Simulation summary

## SnCa6O8 (#225), O-site N (N_O), 24e site (0.22, 0, 0)
r²SCAN with HSE06 band edges results
number of unpaired electrons per defect of charge +2: 1
number of unpaired electrons per defect of charge +1: 2
number of unpaired electrons per defect of charge 0: 1
number of unpaired electrons per defect of charge -1: 0.00

## RhCo2W (#38)
DFT (r2SCAN) results
density of electronic states at εF: 0.51 per eV per atom

## Li5CmO5 (#12)
hybrid DFT (HSE06) results
computed direct band gap: 0.66 eV

## Y2In2GaN5 (R-3m)
hybrid DFT (HSE06) results
computed energy gap: 2.3 eV

## alpha-MnTe
DFT (r2SCAN) results
Néel temperature TN: 388 K
mean-field estimate of the ordering temperature: 533 K
paramagnetic Curie–Weiss temperature: -604 K
bandwidth of spin-wave excitations: 60 meV
spin-wave velocity along the fastest direction: 28 km s⁻¹
slowest magnon speed: 18 km s⁻¹
experiment: Néel temperature = 307 K (NiAs (B8_1) type, from susceptibility maximum, resistivity and specific heat anomalies), Curie-Weiss temperature = -692 K (hexagonal, magnetic susceptibility)

## BaIrIn4 (Pmma), (101) surface, ending in half a plane of In over Ba
DFT (r2SCAN) results
surface energy: 0.8 J/m2

## Ca2MgFeC4O12 (#2)
r²SCAN+U results
C11: 188 GPa
C12: 54.7 GPa
C13: 103 GPa
C22: 137 GPa
C23: 77.8 GPa
C33: 146 GPa

## Zn2CuMg (#194)
PET-MAD-S 1.6 (machine-learned potential) results
stiffness matrix element C44: 35.69 GPa
Voigt-Reuss-Hill Poisson ratio ν_VRH: 0.321
vL (polycrystal): 4.473 km s⁻¹
shear sound speed (polycrystalline): 2.298 km s⁻¹
Debye temperature from elastic constants: 308.5 K

## Sc5Co4Sn (P4/mmm)
DFT (r2SCAN) results
average Bader volume of Sc: 11.2 Å³
average Bader volume of Co: 21.2 Å³
average Bader volume of Sn: 29.1 Å³

## Bi2MnTi4 (#140)
DFT (r2SCAN) results
V/N: 20 Å3/atom

## Mg4GeO6 (R-3m), temperature: 300, bands: hse06, carriers: electrons, doping: 19
strained cells' stresses (r²SCAN) results
longitudinal elastic modulus (AMSET input): 254 GPa

## Al2Cr5C3 (#166)
DFT (r2SCAN) results
net spin moment: 0.0 Bohr magnetons per atom

## Ta7Sb2Se (#25)
DFT (r2SCAN) results
net spin moment: 0.0 Bohr magnetons per atom

## NbMnS4 (#12)
r²SCAN+rVV10 results
C11: 44.0 GPa
C12: 17.8 GPa
C13: 26.7 GPa
C22: 121 GPa
C23: 12.4 GPa
C33: 95.3 GPa

## Pd2Ga on AlN(000-1)
DFT (r2SCAN) results
interfacial energy γ: 2.16 J/m2

## Al8Sc3Ge (#65), NM calculation
DFT (r2SCAN) results
heat of formation: -0.5 eV per atom

## InCu2BTe4 (#82)
DFT-PBEsol results
directionally averaged hole effective mass (harmonic mean): 0.154 m_0

## tetragonal PbCsBr3
r²SCAN+rVV10 results
C11: 27.9 GPa
C12: 19.1 GPa
C13: 14.4 GPa
C33: 54.4 GPa
C44: 5.5 GPa
C66: 14.4 GPa

## Ba2PrPaS6 (P21/c)
r²SCAN+rVV10 results
heat of formation: -2.3 eV per atom

## Ge2SiS4 (P21/c)
r²SCAN+rVV10 results
V/N: 23 Å3/atom

## Ru2ZnBa3O9 (#194)
DFT (r2SCAN) results
Zn-site Vzz: 0.61 ×10²¹ V/m²
asymmetry parameter η of the Zn EFG tensor: 0.00
magnitude of the Zn quadrupole coupling constant: 1.79 MHz
highest pure quadrupole resonance frequency of zinc: 0.538 MHz
Ru-site Vzz: -0.60 ×10²¹ V/m²
asymmetry parameter η of the Ru EFG tensor: 0.00

## ZrCuF6 (#139)
DFT (r2SCAN) results
V/N: 16 Å3/atom

## ZnLa4Ca (#123)
DFT (r2SCAN) results
computed energy gap: 0.0 eV

## BiSn2Pd8 (#12), under uniaxial strain of -0.8% in the [100] direction
hybrid DFT (HSE06) results
density of electronic states g(E) within roughly 0.4 eV on either side of the Fermi level: 0.335 states/eV per atom
strain energy Es: 0.275 meV/atom
tension-positive uniaxial stress: -0.537 GPa